Calculated properties

| Formula | Space group | Case | Theory | Remark | Result |
|---|---|---|---|---|---|
| InAlS3 | Cmc2_1 | n-type carriers | r2SCAN+SOC | - | maximum S²σ/τ at 300 K 6.0 ×10¹⁰ W/(m K² s); maximum S²σ/τ at 600 K 16 ×10¹⁰ W/(m K² s); maximum S²σ/τ at 900 K 35 ×10¹⁰ W/(m K² s) |
| SmSF | P4/nmm | n-type carriers | r2SCAN+SOC | - | maximum S²σ/τ at 300 K 3.1 ×10¹⁰ W/(m K² s); maximum S²σ/τ at 600 K 8.7 ×10¹⁰ W/(m K² s); maximum S²σ/τ at 900 K 16 ×10¹⁰ W/(m K² s) |
| HfOSe | P2_13 | n-type carriers | HSE06+SOC | - | maximum S²σ/τ at 300 K 16 ×10¹⁰ W/(m K² s); maximum S²σ/τ at 600 K 37 ×10¹⁰ W/(m K² s); maximum S²σ/τ at 900 K 51 ×10¹⁰ W/(m K² s) |
| lithium tetrahydridoborate | Pnma | n-type carriers | r2SCAN+SOC | - | maximum S²σ/τ at 300 K 30 ×10¹⁰ W/(m K² s); maximum S²σ/τ at 600 K 58 ×10¹⁰ W/(m K² s); maximum S²σ/τ at 900 K 66 ×10¹⁰ W/(m K² s) |
| Ca3(BH4)3(BO3) | Cmc21 | holes | r2SCAN+SOC | - | maximum S²σ/τ at 300 K 6.8 ×10¹⁰ W/(m K² s); maximum S²σ/τ at 600 K 11 ×10¹⁰ W/(m K² s); maximum S²σ/τ at 900 K 10 ×10¹⁰ W/(m K² s) |
| Sr2CrN3 | P-1 | n-type carriers | HSE06+SOC | - | maximum S²σ/τ at 300 K 9.9 ×10¹⁰ W/(m K² s); maximum S²σ/τ at 600 K 23 ×10¹⁰ W/(m K² s); maximum S²σ/τ at 900 K 32 ×10¹⁰ W/(m K² s) |
| Ga3AlO6 | P-1 | electrons | r2SCAN+SOC | - | maximum S²σ/τ at 300 K 2.3 ×10¹⁰ W/(m K² s); maximum S²σ/τ at 600 K 6.3 ×10¹⁰ W/(m K² s); maximum S²σ/τ at 900 K 11 ×10¹⁰ W/(m K² s) |
| chalcopyrite MgSnP2 | - | n-type carriers | r2SCAN+SOC | - | maximum S²σ/τ at 300 K 23 ×10¹⁰ W/(m K² s); maximum S²σ/τ at 600 K 68 ×10¹⁰ W/(m K² s); maximum S²σ/τ at 900 K 100 ×10¹⁰ W/(m K² s) |
| LaY7O12 | C2/c | hole carriers | r2SCAN+SOC | The holes are so heavy that they may hop rather than move in bands, which the calculation assumes | maximum S²σ/τ at 300 K 12 ×10¹⁰ W/(m K² s); maximum S²σ/τ at 600 K 15 ×10¹⁰ W/(m K² s); maximum S²σ/τ at 900 K 16 ×10¹⁰ W/(m K² s) |
| Mg3Nb2O8 | Cmce | hole carriers | r2SCAN+SOC | The holes are so heavy that they may hop rather than move in bands, which the calculation assumes | maximum S²σ/τ at 300 K 11 ×10¹⁰ W/(m K² s); maximum S²σ/τ at 600 K 15 ×10¹⁰ W/(m K² s); maximum S²σ/τ at 900 K 15 ×10¹⁰ W/(m K² s) |
| barium cadmium tantalate | P-3m1 | n-type carriers | HSE06+SOC | - | maximum S²σ/τ at 300 K 8.5 ×10¹⁰ W/(m K² s); maximum S²σ/τ at 600 K 27 ×10¹⁰ W/(m K² s); maximum S²σ/τ at 900 K 45 ×10¹⁰ W/(m K² s) |
| Ag3SiP7 | P2_1/m | n-type carriers | r2SCAN+SOC | The undoped crystal's own electrons and holes change the coefficient by 10 μV/K or more up to 10¹⁸ per cm³ at 600 K and up to 10¹⁹ at 900 K, and the second set's often at heavier doping and lower temperature too. Those values hang on the gap, and on giving electrons and holes the same relaxation time. r2SCAN usually makes a gap too narrow. HSE06 gives these bands a gap of 0.96 eV | maximum S²σ/τ at 300 K 8.4 ×10¹⁰ W/(m K² s); maximum S²σ/τ at 600 K 22 ×10¹⁰ W/(m K² s); maximum S²σ/τ at 900 K 35 ×10¹⁰ W/(m K² s) |
| hafnium diphosphide | Pnma | hole carriers | HSE06+SOC | - | maximum S²σ/τ at 300 K 0.51 ×10¹⁰ W/(m K² s); maximum S²σ/τ at 600 K 1.8 ×10¹⁰ W/(m K² s); maximum S²σ/τ at 900 K 3.1 ×10¹⁰ W/(m K² s) |
| rutile PtO2 | P42/mnm | electrons | HSE06+SOC | - | maximum S²σ/τ at 300 K 25 ×10¹⁰ W/(m K² s); maximum S²σ/τ at 600 K 63 ×10¹⁰ W/(m K² s); maximum S²σ/τ at 900 K 99 ×10¹⁰ W/(m K² s) |
| lithium potassium sulphate | P31c | hole carriers | HSE06+SOC | - | maximum S²σ/τ at 300 K 18 ×10¹⁰ W/(m K² s); maximum S²σ/τ at 900 K 20 ×10¹⁰ W/(m K² s) |
| cesium fluoroborate | Pnma | hole carriers | r2SCAN+SOC | The holes are so heavy that they may hop rather than move in bands, which the calculation assumes | maximum S²σ/τ at 300 K 3.8 ×10¹⁰ W/(m K² s); maximum S²σ/τ at 600 K 3.2 ×10¹⁰ W/(m K² s); maximum S²σ/τ at 900 K 2.6 ×10¹⁰ W/(m K² s) |